{"compound": "half-Heusler ZrPdPb", "space_group": "F-43m", "method": "r²SCAN", "vibrational free energy (50 K) [meV/atom]": 24, "vibrational free energy (100 K) [meV/atom]": 20, "vibrational free energy (200 K) [meV/atom]": -3, "vibrational free energy (298 K) [meV/atom]": -37, "vibrational free energy (600 K) [meV/atom]": -185, "vibrational free energy (1000 K) [meV/atom]": -442}
{"compound": "monoclinic Hg₂SSn", "space_group": "#11", "method": "r2SCAN+rVV10", "colour CIELAB (L*)": 76, "colour CIELAB (a*)": 3, "colour CIELAB (b*)": 0.00, "colour CIELAB (C*)": 3}
{"compound": "cubic Co₄GaY", "space_group": "#216", "method": "PBEsol", "remark": "without LO-TO splitting", "top optical phonon [cm⁻¹]": 323}
{"compound": "tetragonal OsPd₄Sc₅", "space_group": "#123", "method": "HSE06", "remark": "without LO-TO splitting", "top optical phonon [cm⁻¹]": 330}
{"compound": "black sodalite (Al₃Na₄O₁₂Si₃)", "method": "r²SCAN", "quadrupole coupling size (Al) [MHz]": 1.13, "highest NQR line (Al) [MHz]": 0.340, "field gradient Vzz (Si) [×10²¹ V/m²]": 0.23, "field gradient's asymmetry (Si)": 0.00, "field gradient Vzz (O) [×10²¹ V/m²]": 5.84, "field gradient's asymmetry (O)": 0.28}
{"compound": "NiAl2S4", "space_group": "Imma", "method": "r²SCAN", "field gradient Vzz (Ni) [×10²¹ V/m²]": 6.52, "field gradient's asymmetry (Ni)": 0.29, "quadrupole coupling size (Ni) [MHz]": 25.6, "highest NQR line (Ni) [MHz]": 13.0}
{"compound": "orthorhombic P₂Sr₂Zn", "space_group": "#36", "method": "r2SCAN+rVV10", "mean on site force constant (Sr) [N/m]": 89, "mean on site force constant (Zn) [N/m]": 73, "mean on site force constant (P) [N/m]": 105}
{"compound": "In5GaNAs5", "space_group": "P1", "system": "Al substituting for In (site 5 of 5), 1 in 10", "method": "HSE06", "theoretical gap between filled and empty levels [eV]": 0.042}
{"compound": "trigonal H₂SY₂", "space_group": "#164", "method": "r²SCAN", "mean Bader basin volume (Y) [Å³]": 15.9, "mean Bader basin volume (H) [Å³]": 9.9, "mean Bader basin volume (S) [Å³]": 25.7}
{"compound": "orthorhombic Ag₃CuO₁₂V₄", "space_group": "#71", "method": "CHGNet 0.3.0 (machine-learned potential)", "volume [Å³ per atom]": 10.5}
{"compound": "rhombohedral Cu₃Pd₄", "space_group": "#146", "method": "LDA", "remark": "doubtful: it includes the strain energy of another functional's geometry", "energy of formation [eV per atom]": -0.04}
{"compound": "tetragonal Al₄CoRu₃", "space_group": "#139", "system": "biaxially strained by +1.5% in the (110) plane", "method": "MACE-MPA-0 (machine-learned potential)", "volume [Å³ per atom]": 13.4}
{"compound": "trigonal As₆Ga₅In", "space_group": "#156", "method": "PBEsol", "volume [Å³ per atom]": 23.6}
{"compound": "trigonal Ba₃O₉Ta₂V", "space_group": "#164", "method": "r2SCAN+U", "mean phonon frequency (Ba) [cm-1]": 110, "mean phonon frequency (Ta) [cm-1]": 184, "mean phonon frequency (V) [cm-1]": 266, "mean phonon frequency (O) [cm-1]": 410}
{"compound": "Cu(HSeO3)2", "space_group": "P21/c", "method": "r2SCAN+rVV10", "vibrational free energy (50 K) [meV/atom]": 109, "vibrational free energy (100 K) [meV/atom]": 107, "vibrational free energy (200 K) [meV/atom]": 97, "vibrational free energy (298 K) [meV/atom]": 81, "vibrational free energy (600 K) [meV/atom]": 0.0, "vibrational free energy (1000 K) [meV/atom]": -158}
{"compound": "orthorhombic ordered PbGe₀.₅Sn₀.₅", "space_group": "#25", "system": "P = 4.5 GPa", "method": "optB88-vdW", "volume [Å³ per atom]": 33.0}
{"compound": "amorphous Zr84Y16 oxide", "method": "r2SCAN+rVV10", "remark": "a learned potential made the glass", "electronic dielectric constant": 4.64, "static dielectric constant": 24.2}
{"compound": "a-Ge₅Se₈₁S₁₄ (at.%)", "method": "r2SCAN with HSE06's shift", "remark": "a learned potential made the glass; this method failed a lab check: Tauc gap, between like materials", "theoretical Tauc gap [eV]": 1.555}
{"compound": "Hg2At3Br", "space_group": "Cm", "method": "TASK", "mean electron mass [electron masses]": 0.88}
{"compound": "a-SiO₂–Y₂O₃ (90.1 mol% SiO₂, 9.9 mol% Y₂O₃)", "method": "r2SCAN+rVV10", "remark": "a learned potential made the glass", "Cahill-Pohl minimum thermal conductivity at 300 K [W/(m K)]": 0.99, "Cahill-Pohl minimum thermal conductivity at high temperature [W/(m K)]": 1.1, "longitudinal speed of sound [km/s]": 5.52, "transverse speed of sound [km/s]": 3.15}
{"compound": "triclinic BaCl₈Ge₂Mn", "space_group": "#2", "method": "r2SCAN+U+rVV10", "mean electron mass [electron masses]": 0.86}
{"compound": "cubic AsK₃Se₃", "space_group": "#198", "method": "strained cells' stresses (r2SCAN+rVV10)", "longitudinal modulus, as AMSET was given it [GPa]": 29}
{"compound": "Ti3GeO7", "space_group": "P21/m", "method": "r2SCAN+U", "electron mass (along b) [m_e]": 0.86, "electron mass (along a) [m_e]": 4.4, "electron mass (normal to the ab plane) [m_e]": 43}
{"compound": "BaZr4(PO4)6", "space_group": "R-3", "system": "F on O's site, site 18f at 0.07 0.22 0.7, in the growth that favours it most", "method": "r2SCAN with HSE06 band edges", "formation energy with Fermi level at valence band top (charge +1) [eV]": -2.82, "formation energy with Fermi level at valence band top (charge 0) [eV]": 1.82, "formation energy with Fermi level at valence band top (charge -1) [eV]": 5.58}